DFT results

Calculations on Cs₂CuHgCl₆ (I4/mmm) with r2SCAN+U+rVV10 yield a mean atoms-in-molecules (AIM) basin volume for Cs of 36.6 Å^3, a mean atoms-in-molecules (AIM) basin volume for Cu of 11.1 Å^3, a mean atoms-in-molecules (AIM) basin volume for Hg of 20.3 Å^3 and a mean atoms-in-molecules (AIM) basin volume for Cl of 29.1 Å^3.
Calculations on La₂Cu₇Zn₂Al (P2/m) with r2SCAN meta-GGA yield a mean atoms-in-molecules (AIM) basin volume for La of 21.5 Å^3, a mean atoms-in-molecules (AIM) basin volume for Cu of 15.5 Å^3, a mean atoms-in-molecules (AIM) basin volume for Zn of 16.1 Å^3 and a mean atoms-in-molecules (AIM) basin volume for Al of 12.3 Å^3.
With r2SCAN meta-GGA, we obtain for Sr₆Rh₂Pd (P3̄1m) a mean atoms-in-molecules (AIM) basin volume for Sr of 27.6 Å^3, a mean atoms-in-molecules (AIM) basin volume for Rh of 52.3 Å^3 and a mean atoms-in-molecules (AIM) basin volume for Pd of 59.9 Å^3.
With r2SCAN+rVV10, we obtain for KLiRuBr₆ (P312) a mean atoms-in-molecules (AIM) basin volume for K of 22.1 Å^3, a mean atoms-in-molecules (AIM) basin volume for Li of 3.7 Å^3, a mean atoms-in-molecules (AIM) basin volume for Ru of 14.1 Å^3 and a mean atoms-in-molecules (AIM) basin volume for Br of 37.8 Å^3.
Calculations on CsK₂OsO₄ (I4̄m2) with r2SCAN meta-GGA yield a mean atoms-in-molecules (AIM) basin volume for Cs of 30.9 Å^3, a mean atoms-in-molecules (AIM) basin volume for K of 20.7 Å^3, a mean atoms-in-molecules (AIM) basin volume for Os of 21.1 Å^3 and a mean atoms-in-molecules (AIM) basin volume for O of 16.5 Å^3.
Calculations on Na₂Cr₂HfS₆ (C2/m) with r2SCAN meta-GGA yield a mean atoms-in-molecules (AIM) basin volume for Na of 9.3 Å^3, a mean atoms-in-molecules (AIM) basin volume for Cr of 9.7 Å^3, a mean atoms-in-molecules (AIM) basin volume for Hf of 12.0 Å^3 and a mean atoms-in-molecules (AIM) basin volume for S of 28.2 Å^3.
With r2SCAN+U, we obtain for K₂CrH₂F₈ (P2₁/c) a mean atoms-in-molecules (AIM) basin volume for K of 19.1 Å^3, a mean atoms-in-molecules (AIM) basin volume for Cr of 6.3 Å^3, a mean atoms-in-molecules (AIM) basin volume for H of 1.0 Å^3 and a mean atoms-in-molecules (AIM) basin volume for F of 16.0 Å^3.
With r2SCAN+rVV10, we obtain for C₁₄H₈Cl₂ (P1̄) a mean atoms-in-molecules (AIM) basin volume for C of 10.2 Å^3, a mean atoms-in-molecules (AIM) basin volume for H of 6.4 Å^3 and a mean atoms-in-molecules (AIM) basin volume for Cl of 27.9 Å^3.
Calculations on Y2Ir2Cu (Immm) with r2SCAN meta-GGA yield a mean atoms-in-molecules (AIM) basin volume for Y of 14.9 Å^3, a mean atoms-in-molecules (AIM) basin volume for Ir of 25.8 Å^3 and a mean atoms-in-molecules (AIM) basin volume for Cu of 16.1 Å^3.
With r2SCAN meta-GGA, we obtain for Ni₅Pt (P6̄2m) a mean atoms-in-molecules (AIM) basin volume for Ni of 10.5 Å^3 and a mean atoms-in-molecules (AIM) basin volume for Pt of 16.4 Å^3.
Calculations on C₁₅H₁₃FN₂S (P1̄) with r2SCAN+rVV10 yield a mean atoms-in-molecules (AIM) basin volume for C of 10.2 Å^3, a mean atoms-in-molecules (AIM) basin volume for H of 6.5 Å^3, a mean atoms-in-molecules (AIM) basin volume for N of 13.1 Å^3, a mean atoms-in-molecules (AIM) basin volume for S of 25.3 Å^3 and a mean atoms-in-molecules (AIM) basin volume for F of 16.5 Å^3.
With r2SCAN meta-GGA, we obtain for Ba₆Gd₂W₃O₁₈ (R3̄m) a mean atoms-in-molecules (AIM) basin volume for Ba of 22.8 Å^3, a mean atoms-in-molecules (AIM) basin volume for Gd of 13.8 Å^3, a mean atoms-in-molecules (AIM) basin volume for W of 8.6 Å^3 and a mean atoms-in-molecules (AIM) basin volume for O of 13.7 Å^3.
Calculations on MgIn₁₂Bi₃ (P4/mmm) with r2SCAN meta-GGA yield a mean atoms-in-molecules (AIM) basin volume for Mg of 10.4 Å^3, a mean atoms-in-molecules (AIM) basin volume for In of 27.6 Å^3 and a mean atoms-in-molecules (AIM) basin volume for Bi of 32.6 Å^3.
With r2SCAN meta-GGA, we obtain for Y₅Ir₂Au (I4/mcm) a mean atoms-in-molecules (AIM) basin volume for Y of 18.0 Å^3, a mean atoms-in-molecules (AIM) basin volume for Ir of 32.5 Å^3 and a mean atoms-in-molecules (AIM) basin volume for Au of 40.8 Å^3.
Calculations on Sc3ZrAs4 (Cmmm) with r2SCAN meta-GGA yield a mean atoms-in-molecules (AIM) basin volume for Sc of 11.0 Å^3, a mean atoms-in-molecules (AIM) basin volume for Zr of 14.3 Å^3 and a mean atoms-in-molecules (AIM) basin volume for As of 28.9 Å^3.
Calculations on Zr₂Pt₃Zn (P4mm) with r2SCAN meta-GGA yield a mean atoms-in-molecules (AIM) basin volume for Zr of 12.6 Å^3, a mean atoms-in-molecules (AIM) basin volume for Pt of 21.7 Å^3 and a mean atoms-in-molecules (AIM) basin volume for Zn of 14.0 Å^3.
With r2SCAN meta-GGA, we obtain for GaCr₅S₈ (Cm) a mean atoms-in-molecules (AIM) basin volume for Ga of 24.6 Å^3, a mean atoms-in-molecules (AIM) basin volume for Cr of 9.5 Å^3 and a mean atoms-in-molecules (AIM) basin volume for S of 23.0 Å^3.
With r2SCAN meta-GGA, we obtain for CaAg2Ga2 (I4/mmm) a mean atoms-in-molecules (AIM) basin volume for Ca of 15.0 Å^3, a mean atoms-in-molecules (AIM) basin volume for Ag of 22.8 Å^3 and a mean atoms-in-molecules (AIM) basin volume for Ga of 20.8 Å^3.
With r2SCAN meta-GGA, we obtain for Ti₄Nb₂Ga₃C₃ (C2/c) a mean atoms-in-molecules (AIM) basin volume for Ti of 9.6 Å^3, a mean atoms-in-molecules (AIM) basin volume for Nb of 13.9 Å^3, a mean atoms-in-molecules (AIM) basin volume for Ga of 20.9 Å^3 and a mean atoms-in-molecules (AIM) basin volume for C of 12.4 Å^3.
Calculations on Y₂Sc₂Si₂N (I4/mmm) with r2SCAN meta-GGA yield a mean atoms-in-molecules (AIM) basin volume for Y of 17.0 Å^3, a mean atoms-in-molecules (AIM) basin volume for Sc of 10.5 Å^3, a mean atoms-in-molecules (AIM) basin volume for Si of 34.8 Å^3 and a mean atoms-in-molecules (AIM) basin volume for N of 13.8 Å^3.
With r2SCAN meta-GGA, we obtain for V₃Rh₆Ga (P2₁/m) a mean atoms-in-molecules (AIM) basin volume for V of 9.4 Å^3, a mean atoms-in-molecules (AIM) basin volume for Rh of 16.1 Å^3 and a mean atoms-in-molecules (AIM) basin volume for Ga of 10.9 Å^3.
With r2SCAN meta-GGA, we obtain for V₃Pd₂ (I4/mmm) a mean atoms-in-molecules (AIM) basin volume for V of 11.8 Å^3 and a mean atoms-in-molecules (AIM) basin volume for Pd of 17.4 Å^3.
With r2SCAN+U, we obtain for Li₈Mn₄O₁₁ (P1) a mean atoms-in-molecules (AIM) basin volume for Li of 2.9 Å^3, a mean atoms-in-molecules (AIM) basin volume for Mn of 8.3 Å^3 and a mean atoms-in-molecules (AIM) basin volume for O of 13.2 Å^3.
Calculations on MnPd₂Au₂ (C2/m) with r2SCAN meta-GGA yield a mean atoms-in-molecules (AIM) basin volume for Mn of 11.0 Å^3, a mean atoms-in-molecules (AIM) basin volume for Pd of 16.1 Å^3 and a mean atoms-in-molecules (AIM) basin volume for Au of 18.3 Å^3.